Crystal & Space group & Theory & Result \\
\hline
MoV$_2$Te$_5$Se & Cm, monoclinic & r2SCAN+rVV10 & number of electrons in occupied 3d states per V atom 3.9; mean energy of the filled vanadium 3d states measured from the valence band edge -1.62 eV; number of electrons in occupied 4d states per Mo atom 5.3; mean energy of the filled molybdenum 4d states measured from the valence band edge -2.52 eV; number of electrons in occupied 5s states per Te atom 1.8; mean energy of the filled tellurium 5s states measured from the valence band edge -11.21 eV \\
Ti$_5$AlSb$_2$ (titanium aluminum antimonide) & I4/mcm, tetragonal & DFT (r2SCAN) & number of electrons in occupied 3d states per Ti atom 3.0; Ti 3d-band center vs. E$_F$ (occupied states) -1.40 eV; number of electrons in occupied 3p states per Al atom 2.6; Al 3p-band center vs. E$_F$ (occupied states) -2.62 eV; number of electrons in occupied 5s states per Sb atom 1.5; Sb 5s-band center vs. E$_F$ (occupied states) -10.45 eV \\
NpB$_3$F$_{12}$ & P6$_3$/m, hexagonal & r2SCAN+U & number of electrons in occupied 2p states per F atom 5.5; mean energy of the filled fluorine 2p states measured from the valence band edge -5.76 eV \\
CsUF6 & R-3 & r2SCAN+U & number of electrons in occupied 2p states per F atom 5.4; mean energy of the filled fluorine 2p states measured from the valence band edge -3.45 eV \\
CeAuGe (cerium gold germanide) & P6$_3$mc, hexagonal & DFT (r2SCAN) & number of electrons in occupied 4s states per Ge atom 1.4; Ge 4s-band center vs. E$_F$ (occupied states) -8.89 eV; number of electrons in occupied 4p states per Ge atom 3.2; Ge 4p-band center vs. E$_F$ (occupied states) -2.73 eV \\
intermetallic Y$_5$AgSn$_3$ & P6$_3$/mcm, hexagonal & DFT (r2SCAN) & number of electrons in occupied 4d states per Y atom 2.0; Y 4d-band center vs. E$_F$ (occupied states) -1.92 eV; number of electrons in occupied 4d states per Ag atom 9.8; Ag 4d-band center vs. E$_F$ (occupied states) -5.43 eV; number of electrons in occupied 5s states per Sn atom 1.4; Sn 5s-band center vs. E$_F$ (occupied states) -7.52 eV \\
La$_6$RuSb$_2$ (lanthanum ruthenium antimonide) & P-62m, hexagonal & r2SCAN+rVV10 & number of electrons in occupied 5s states per Sb atom 1.5; Sb 5s-band center vs. E$_F$ (occupied states) -9.25 eV; number of electrons in occupied 5p states per Sb atom 3.6; Sb 5p-band center vs. E$_F$ (occupied states) -2.57 eV \\
ZrAlGe (zirconium aluminum germanide) & Cmcm, orthorhombic & DFT (r2SCAN) & number of electrons in occupied 4p states per Ge atom 2.7; Ge 4p-band center vs. E$_F$ (occupied states) -3.17 eV \\
La$_4$As$_3$F & Cmmm, orthorhombic & r2SCAN+rVV10 & number of electrons in occupied 5d states per La atom 2.0; La 5d-band center vs. E$_F$ (occupied states) -2.69 eV; number of electrons in occupied 4f states per La atom 0.2; La 4f-band center vs. E$_F$ (occupied states) -2.03 eV; number of electrons in occupied 4s states per As atom 1.4; As 4s-band center vs. E$_F$ (occupied states) -10.51 eV \\
intermetallic Pd$_2$Cu$_5$Al & Pbam, orthorhombic & DFT (r2SCAN) & number of electrons in occupied 4d states per Pd atom 9.4; Pd 4d-band center vs. E$_F$ (occupied states) -3.72 eV; number of electrons in occupied 3d states per Cu atom 9.8; Cu 3d-band center vs. E$_F$ (occupied states) -2.93 eV; number of electrons in occupied 3p states per Al atom 2.4; Al 3p-band center vs. E$_F$ (occupied states) -4.34 eV \\
intermetallic SrCa$_2$YPt & P4/mmm, tetragonal & DFT (r2SCAN) & number of electrons in occupied 4d states per Y atom 2.1; Y 4d-band center vs. E$_F$ (occupied states) -1.57 eV; number of electrons in occupied 5d states per Pt atom 9.3; Pt 5d-band center vs. E$_F$ (occupied states) -3.58 eV \\
Mn2SnF8 & C2/m & r2SCAN+U & number of electrons in occupied 3d states per Mn atom 5.1; mean energy of the filled manganese 3d states measured from the valence band edge -1.64 eV; number of electrons in occupied 5s states per Sn atom 0.5; mean energy of the filled tin 5s states measured from the valence band edge -8.42 eV; number of electrons in occupied 5p states per Sn atom 0.6; mean energy of the filled tin 5p states measured from the valence band edge -5.99 eV \\
K$_3$Ba$_3$IrO$_8$ (potassium barium iridium oxide) & R-3m, rhombohedral & DFT (r2SCAN) & number of electrons in occupied 2p states per O atom 5.1; O 2p-band center vs. E$_F$ (occupied states) -2.01 eV \\
Ba2Pd4Al3 & Cmce & DFT (r2SCAN) & number of electrons in occupied 5p states per Ba atom 5.9; Ba 5p-band center vs. E$_F$ (occupied states) -13.53 eV; number of electrons in occupied 4d states per Pd atom 9.4; Pd 4d-band center vs. E$_F$ (occupied states) -3.33 eV; number of electrons in occupied 3p states per Al atom 2.3; Al 3p-band center vs. E$_F$ (occupied states) -2.76 eV \\
LiAc$_2$BiO$_6$ (lithium actinium bismuth oxide) & P2$_1$/c, monoclinic & DFT (r2SCAN) & number of electrons in occupied 6s states per Bi atom 0.9; mean energy of the filled bismuth 6s states measured from the valence band edge -8.24 eV; number of electrons in occupied 6p states per Bi atom 1.1; mean energy of the filled bismuth 6p states measured from the valence band edge -3.59 eV; number of electrons in occupied 6d states per Ac atom 1.1; mean energy of the filled actinium 6d states measured from the valence band edge -2.02 eV \\
intermetallic Pd$_2$Pt$_5$Ga & Pbam, orthorhombic & DFT (r2SCAN) & number of electrons in occupied 4p states per Ga atom 2.1; Ga 4p-band center vs. E$_F$ (occupied states) -4.54 eV \\